DFT results

formula	symmetry	method	result
Li2SrPbI6	R3	r2SCAN+rVV10	volume of the unit cell (hexagonal axes) 1112 Å³; number of atoms in the cell 30
Ti2MoGa	P4/mmm, no. 123	r²SCAN	volume of the unit cell (Z = 1) 62.94 Å³; volume per atom 15.74 Å³
In4Se3S2	P3m1	r2SCAN+rVV10	volume of the unit cell 243.3 Å³; number of formula units Z 1
MgPbZnS3	P3m1, no. 156	PBEsol	volume of the unit cell 116.4 Å³; number of formula units Z 1
Sc4CuRuAg4	Cmmm, no. 65	PET-OMat-S (machine-learned potential)	volume of the unit cell (Z = 2) 364.3 Å³
Bi2In2S	R-3m	PBEsol	volume of the unit cell (hexagonal axes, Z = 3) 401.6 Å³
Cs3Rb2PuF9	P-3m1, no. 164	r²SCAN	volume of the unit cell 379.1 Å³; number of formula units Z 1; volume per atom 25.27 Å³
Ag3Zn3Al	P6_3/m, no. 176	r²SCAN	volume of the unit cell (14 atoms) 217.3 Å³